1. NiMo2W2 in P1, +0.75% biaxial strain in the (001) plane: PET-OMat-S (machine-learned potential) volume 15 Å³ per atom
2. Ga4CdSb4Se in R3m: r²SCAN volume 29 Å³ per atom